Calculated properties

According to r²SCAN, CdVSbO6 (P-31c, trigonal) has a conduction-band effective mass of 1.30 m_0. According to MACE-MPA-0 (machine-learned potential), SnO2 (I4/m) (+3.38% shear strain between [100] and [001]) has an E_strain of 2.790 meV atom⁻¹ and a shear stress of 1.695 GPa. According to r²SCAN, AlB12C2 (Cm) (at 300 K) has a κL of 43 W/(m·K), an isotope-pure lattice thermal conductivity (LTC) of 45 W/(m·K), a κL at 100 nm grain size of 17 W/(m·K), a phononic thermal diffusivity of 17 mm²/s, a volumetric specific heat at constant volume of 2.46 MJ/(m³ K) and an anharmonic linewidth/frequency (heat-capacity-weighted, %) of 0.45. According to r2SCAN+rVV10, Rb2TlTaS4 (I-4, tetragonal) has an energy above hull (E_hull) of 89 meV atom⁻¹, a cohesive energy Ec of 4.26 eV atom⁻¹, a crystallographic density Dx of 4.26 g cm⁻³ and an energy of formation including the spin-orbit interaction of -1.156 eV atom⁻¹. At the r2SCAN with HSE06 band edges level, Zr incorporated on the La sublattice in La2SiO5 (lanthanum oxyorthosilicate) (C2/c, monoclinic) (Wyckoff position 8f (0.15, 0.12, 0.83)) shows a transition level ε(+1/0) measured from the VBM of 5.34 eV, a transition level ε(+1/0) measured down from the CBM of 0.94 eV, a transition level ε(0/-1) measured from the VBM of 6.03 eV and a transition level ε(0/-1) measured down from the CBM of 0.25 eV. At the r²SCAN level, LaCuAgSi2 (I-4m2) shows an average interband contribution to Im(ε) in the 800–2500 nm range of 20. According to r²SCAN, a random alloy of Sn0.5Ti0.5O2 (P42/mnm) has a volume of 11.3 Å³/atom. At the r²SCAN level, RuCuAl2 (P4/mmm, tetragonal) shows an average QTAIM charge of Ru of -2.61 e, an average QTAIM charge of Cu of -1.06 e and an average QTAIM charge of Al of 1.84 e. At the r²SCAN level, Zr2Pd2AlSb (I-42d, tetragonal) shows a Pugh's ratio B/G of 2.14, a longitudinal sound velocity of 5.34 km/s, a transverse sound velocity of 2.87 km/s, an average acoustic velocity of 3.20 km/s, a Debye temperature (ΘD) of 347 K and a minimum phonon thermal conductivity of 0.82 W/(m·K). At the r²SCAN level, VPd3Pt4 (C2/m, monoclinic) shows an average QTAIM charge of V of 1.44 e, an average QTAIM charge of Pd of 0.00 e and an average QTAIM charge of Pt of -0.36 e. According to r2SCAN+rVV10 with HSE06 band edges, the ThNi2(0001) (P6/mmm)/AlF3(01-12) (R-3c) interface (remark: this method failed a lab check: a barrier's change between two metals on one substrate) has a barrier height ΦBn of 3.02 eV and a barrier height ΦBp of 7.72 eV. At the r²SCAN level, Cr2RhB2 (Immm, orthorhombic) shows an elastic tensor component C11 of 385 GPa, an elastic tensor component C12 of 135 GPa, an elastic tensor component C13 of 119 GPa, an elastic tensor component C22 of 500 GPa, an elastic tensor component C23 of 47.2 GPa and an elastic tensor component C33 of 267 GPa. At the r2SCAN+D3(BJ)-ATM level, ZnS (P3m1) (at 2 GPa) shows a calculated Eg^dir of 2.869 eV. Experimentally, ZnS (zincblende, F-43m) at ambient pressure has a band gap of 3.7 eV (300 K). According to r²SCAN, Zn3Ga2Al (P6_3/mmc, hexagonal) has a formation energy of 0.10 eV atom⁻¹. According to r2SCAN+rVV10, RbSrMgI5 (C2/c, monoclinic) has an energy above hull (E_hull) of 64 meV atom⁻¹, a cohesive energy Ec of 3.05 eV atom⁻¹, a crystallographic density Dx of 3.72 g cm⁻³ and an energy of formation including the spin-orbit interaction of -1.553 eV atom⁻¹. According to r2SCAN, with HSE06's ε∞, CdMn2SnO6 (R3) has a maximum zone-center phonon frequency with LO-TO splitting of 610 1/cm and a Δn(0) of 0.0753. According to r²SCAN, Zr3MnB7 (Cmcm, orthorhombic) has a μ0M of 0.18 T and a spin polarisation at the Fermi level of 23 %. According to r²SCAN, Ti incorporated on the Mn sublattice in Cu2InMnSe4 (I-42m, tetragonal) (substitution level 1/4) has a substitution energy of -1.06 eV. According to r²SCAN, W-Mo-Si amorphous alloy (31 at.% Mo and 19 at.% Si, balance W) (remark: a learned potential made the glass) has a Kubo-Greenwood resistivity at 300 K of 154 uOhm cm. At the r²SCAN level, YMn3O5 (R-3m, rhombohedral) shows a calculated band-gap energy of 0.56 eV. According to r²SCAN, Y2Co3Ru3B4 (P2/m, monoclinic) has a net spin moment of 0.08 μ_B/atom. At the r2SCAN+rVV10 level, ordered W0.75Mo0.25Se0.5S1.5 (P3m1, trigonal) (at T = 300 K) shows a cubic force at classical thermal amplitudes (% of harmonic) of 12, a Γ_4ph as a percentage of Γ_total for heat-carrying phonons of 3 and a Wigner coherence term as a percentage of total κL of 0.00. At the r2SCAN+rVV10 level, Ag5In2Cl12 (C2/m, monoclinic) shows a DOS at EF of 0.087 per eV per atom. According to r²SCAN, ZrFe6Sn6 (P6/mmm, hexagonal) has an elastic shear modulus of 67.0 GPa, a Young's modulus of 168 GPa, a Poisson's ratio (μ) of 0.26, a crystallographic density Dx of 8.50 g cm⁻³, a bulk modulus of 114 GPa and a universal elastic anisotropy index of 0.28. At the r²SCAN level, Hf4Mn3Ni (P2/m, monoclinic) shows a largest on-site spin moment (sphere-integrated) of 3.44 Bohr magnetons. At the r2SCAN shifted to the HSE06 gap+SOC level, Rb3AcU2O9 (P-3m1, trigonal) shows a refractive index extrapolated to infinite wavelength of 1.97, an electronic contribution to the dielectric constant of 3.87, a n at 589 nm of 2.02, a static electronic birefringence of 0.002, a birefringence at 589 nm of 0.002 and an Abbe number of 24. According to HSE06+SOC, electrons in Cu2HgSiSeS3 (Cm, monoclinic) has a S at carrier concentration 1e+18 cm⁻³ and T = 900 K of -450 μV K⁻¹, a S at carrier concentration 1e+19 cm⁻³ and T = 900 K of -260 μV K⁻¹ and a S at carrier concentration 1e+20 cm⁻³ and T = 900 K of -129 μV K⁻¹. According to r²SCAN, Y2Pd4Al3 (Cmce) has a L* (CIELAB colour) of 78, an a* of 1, a CIELAB yellow-blue coordinate b* of 10 and a metric chroma C*ab of 10. At the r²SCAN level, Ti13Sn8N7 (R3m) shows a formation energy of -1.11 eV atom⁻¹. At the r²SCAN level, Sr2In7 (P-3m1, trigonal) shows an average Bader volume of Sr of 21.8 Å^3 and an average Bader volume of In of 30.2 Å^3. According to r²SCAN, the 237Np Mössbauer spectrum of CeNpS3 (Pnma, orthorhombic) has a δIS (Np, rel. to NpAl2) of 23 mm/s. At the r2SCAN+rVV10 level, Cmcm BaPd(010) on Cmc21 MoP2(010), fit 3 shows a W_sep of 1.21 J m-2, a shortest interatomic distance across the interface of 3.07 angstrom and a Φ(film) − Φ(substrate) of -2.81 eV.